| crystal | space group | system | observed | method | remark | result |
|---|---|---|---|---|---|---|
| Rb<sub>2</sub>Y<sub>2</sub>NpSe<sub>6</sub> | C2/m, monoclinic | - | - | r2SCAN+rVV10 | - | highest spin moment in any atom-centred sphere 3.05 Bohr magnetons |
| yttrium oxytungstate | P2<sub>1</sub>2<sub>1</sub>2<sub>1</sub>, orthorhombic | - | - | DFT (r2SCAN) | - | position of the strongest Raman peak 835 cm⁻¹; area percentage of the strongest Raman peak 14; scattering efficiency of the strongest Raman-active phonon 140 ×10⁻⁹ per cm per sr; total Raman scattering efficiency 980 ×10⁻⁹ per cm per sr; isotropic average of the electronic dielectric tensor 4.28 |
| LaNi6Al6 | Immm | - | - | DFT (r2SCAN) | - | electronic DOS at the Fermi energy 0.56 per eV per atom |
| C<sub>4</sub>H<sub>3</sub>N<sub>3</sub>O | Pna2<sub>1</sub>, orthorhombic | - | - | r2SCAN+rVV10 | - | mean Bader effective charge Q<sub>B</sub> of C 0.97 e; mean Bader effective charge Q<sub>B</sub> of H 0.45 e; mean Bader effective charge Q<sub>B</sub> of O -1.28 e; mean Bader effective charge Q<sub>B</sub> of N -1.32 e |
| Zr<sub>6</sub>C<sub>2</sub>NSe<sub>3</sub> | C2/m, monoclinic | - | - | DFT (r2SCAN) | - | carbon electric field gradient (V<sub>zz</sub>) 0.21 ×10²¹ V/m²; electric field gradient asymmetry η at the carbon nucleus 0.03; nitrogen electric field gradient (V<sub>zz</sub>) 0.14 ×10²¹ V/m²; electric field gradient asymmetry η at the nitrogen nucleus 0.37; N quadrupolar coupling magnitude 0.069 MHz; frequency of the uppermost N NQR line 0.058 MHz |
| palmierite-type Ba<sub>3</sub>Nb<sub>2</sub>O<sub>8</sub> | - | +1% equibiaxial strain in (0001) | - | DFT-PBEsol | - | calculated VBM–CBM gap 4.5 eV |
| LaPdAu<sub>11</sub> | C2/m, monoclinic | - | - | DFT (r2SCAN) | - | ρλ figure of merit along the worst transport axis 29.4 ×10⁻¹⁶ Ω m² |
| A-type lanthanum sesquioxide | - | La-site Hf complexed with La-site Al | - | PBE0 | - | binding energy of the complex for Al<sub>La</sub><sup>0</sup> + Hf<sub>La</sub><sup>+</sup> ⇌ (Al<sub>La</sub>–Hf<sub>La</sub>)<sup>+</sup> (positive if bound) 0.35 eV |
| cobalt sulfoantimonide | P2<sub>1</sub>3, cubic | temperature: 300 K | CoSbS (phase not stated): thermal conductivity = 9.6 W/(m K) (298 K) | DFT (r2SCAN) | - | lattice thermal conductivity κ<sub>L</sub> 15 W/m·K; isotopically pure lattice thermal conductivity 15 W/m·K; lattice contribution to the thermal conductivity with 100 nm grains 7.6 W/m·K; thermal diffusivity of the lattice 6.5 mm²/s; isochoric heat capacity Cv 2.25 MJ/(m³ K); C<sub>v</sub>-weighted anharmonic phonon linewidth as % of frequency 0.37 |
| MnCrO4 | P2/c | - | - | r2SCAN+U | - | Cr quadrupolar coupling magnitude 21.2 MHz; frequency of the uppermost Cr NQR line 10.8 MHz |
| Sr<sub>2</sub>LaPd<sub>4</sub>Sn<sub>3</sub> | P-4m2, tetragonal | - | - | DFT (r2SCAN) | - | formation energy from the elements -0.8 eV atom⁻¹ |
| Zn<sub>2</sub>SnAs<sub>3</sub> | Cm, monoclinic | atomic ordering with Imm2 symmetry | - | DFT-PBEsol | - | cell volume per atom 24 Å³/atom |
| Ru<sub>2</sub>NiAl | Fm-3m, cubic | biaxially strained by +1% in the (001) plane, cell otherwise fixed | - | PET-OMat-S (machine-learned potential) | - | total energy per atom referenced to zero strain 3.439 meV/atom; mean in-plane stress σ<sub>∥</sub> (positive = tensile) 4.134 GPa |
| niobium diphosphide | C2/m, monoclinic | +0.5% equibiaxial strain in (001) | - | DFT-PBEsol | - | min. optical phonon freq. at Γ (imag. as negative) 162.8 cm⁻¹ |
| C<sub>12</sub>H<sub>10</sub>Cl<sub>2</sub>N<sub>2</sub>Zn | P-1, triclinic | - | - | r2SCAN+rVV10 | - | mean Bader effective charge Q<sub>B</sub> of N -1.35 e; mean Bader effective charge Q<sub>B</sub> of H 0.09 e; mean Bader effective charge Q<sub>B</sub> of Zn 1.18 e; mean Bader effective charge Q<sub>B</sub> of C 0.16 e; mean Bader effective charge Q<sub>B</sub> of Cl -0.68 e |
| Ca3Sb2 | Pnma | - | - | r2SCAN+rVV10 | - | elastic stiffness constant C<sub>44</sub> 26.8 GPa; elastic stiffness constant C<sub>55</sub> 26.6 GPa; elastic stiffness constant C<sub>66</sub> 28.4 GPa |
| cadmium monoxide | P6<sub>3</sub>mc, hexagonal | temperature: 300 K | - | DFT (r2SCAN) | - | 3rd-order/2nd-order force ratio in percent for thermal displacements with classical statistics 25; percent 4-phonon contribution to τ⁻¹ of heat-carrying phonons 19; percentage contribution of tunneling to thermal conductivity 2 |
| Eu2Cu(SO4)2(OH)4 | P21/c | - | - | r2SCAN+U | - | H–O nearest-neighbor distance 0.97 Å; S–O nearest-neighbor distance 1.45 Å; Cu–O nearest-neighbor distance 1.93 Å; Eu–O nearest-neighbor distance 2.40 Å |
| Sr6TeSe5 | C2/m | holes | - | HSE06 with spin–orbit coupling | - | max. power factor/τ (T = 300 K) 6.1 ×10¹⁰ W/(m K² s); max. power factor/τ (T = 600 K) 16 ×10¹⁰ W/(m K² s); max. power factor/τ (T = 900 K) 24 ×10¹⁰ W/(m K² s) |
| HfTiBr6 | P-31m | - | - | rev-vdW-DF2 | - | calculated VBM–CBM gap 0.0 eV |
| LaMg<sub>5</sub>Ga<sub>2</sub> | Immm, orthorhombic | - | - | DFT (r2SCAN) | - | free-carrier plasma frequency 3.89 eV; root-mean-square Fermi velocity 6.12 ×10⁵ m/s; ρλ 21.0 ×10⁻¹⁶ Ω m²; minimum plasma frequency 3.61 eV; plasma frequency along the direction where it is highest 4.20 eV; ρλ product along the best axis 19.9 ×10⁻¹⁶ Ω m² |
| VPtB | Cmcm, orthorhombic | - | - | DFT (r2SCAN) | - | mean Bader effective charge Q<sub>B</sub> of V 1.34 e; mean Bader effective charge Q<sub>B</sub> of Pt -0.62 e; mean Bader effective charge Q<sub>B</sub> of B -0.72 e |
| Cd<sub>3</sub>SnS<sub>2</sub>Se<sub>2</sub> | Cmmm, orthorhombic | - | - | DFT-PBEsol | - | cell volume per atom 22 Å³/atom |
| Y<sub>2</sub>Zr<sub>2</sub>N<sub>3</sub> | C2/m, monoclinic | - | - | DFT (r2SCAN) | - | yttrium electric field gradient (V<sub>zz</sub>) -1.20 ×10²¹ V/m²; electric field gradient asymmetry η at the yttrium nucleus 0.35; zirconium electric field gradient (V<sub>zz</sub>) -8.01 ×10²¹ V/m²; electric field gradient asymmetry η at the zirconium nucleus 0.42; Zr quadrupolar coupling magnitude 34.1 MHz; frequency of the uppermost Zr NQR line 9.90 MHz |
| C14 NbCo<sub>2</sub> | P6<sub>3</sub>/mmc, hexagonal | - | - | DFT (r2SCAN) | - | T<sub>C</sub> 985 K; mean-field transition temperature T<sub>MF</sub> 1340 K; paramagnetic Curie–Weiss temperature 1340 K; magnon band width 533 meV |
| CaBi2Se4 | R-3m | electrons | - | r2SCAN with spin–orbit coupling | The undoped crystal's own electrons and holes change the coefficient by 10 μV/K or more up to 10¹⁸ per cm³ at 600 K and up to 10¹⁹ at 900 K, and the second set's often at heavier doping and lower temperature too. Those values hang on the gap, and on giving electrons and holes the same relaxation time. r2SCAN usually makes a gap too narrow. HSE06 gives these bands a gap of 0.58 eV | max. power factor/τ (T = 300 K) 2.0 ×10¹⁰ W/(m K² s) |
| KFeSe<sub>2</sub> | C2/c, monoclinic | - | - | r2SCAN+rVV10 | - | dE_g/dP -43.0 meV/GPa; calculated volume deformation potential of the band gap a<sub>V</sub> 0.89 eV; calculated direct band gap deformation potential ∂E<sub>g</sub>,dir/∂ln V 0.78 eV; volume dependence of the magnetic moment, ∂ln m/∂ln V 0.22; K 20.8 GPa |
| FrMnBr<sub>3</sub> | P6<sub>3</sub>/mmc, hexagonal | Br-site S, 1-in-18 replacement | - | MS0 | not the ground state | calculated max. energy gap near E<sub>F</sub> 1.285 eV; calculated energy gap between occupied and unoccupied states 0.483 eV |
| TbMnSi | Pnma, orthorhombic | - | - | DFT (r2SCAN) | - | free-carrier plasma frequency 1.83 eV; root-mean-square Fermi velocity 1.86 ×10⁵ m/s; ρλ 29.4 ×10⁻¹⁶ Ω m²; minimum plasma frequency 1.47 eV; plasma frequency along the direction where it is highest 2.16 eV; ρλ product along the best axis 21.4 ×10⁻¹⁶ Ω m² |
| Rb<sub>4</sub>ZnP<sub>2</sub> | R-3m, rhombohedral | - | - | BEEF-vdW | - | hole eff. mass (directional harmonic avg.) 2.235 m0 |
| cubic Li<sub>2</sub>Se(110)/monoclinic TiS<sub>3</sub>(001) | - | - | - | r2SCAN+rVV10 | - | interfacial work of separation 0.265 J m-2; shortest film–substrate distance 3.09 Å; interface dipole Δ 0.0451 eV |
| NaLaNb2O7 | I-4m2 | - | - | DFT (r2SCAN) | - | sodium electric field gradient (V<sub>zz</sub>) 0.43 ×10²¹ V/m²; electric field gradient asymmetry η at the sodium nucleus 0.00; Na quadrupolar coupling magnitude 1.08 MHz; frequency of the uppermost Na NQR line 0.540 MHz; lanthanum electric field gradient (V<sub>zz</sub>) 3.85 ×10²¹ V/m²; electric field gradient asymmetry η at the lanthanum nucleus 0.00 |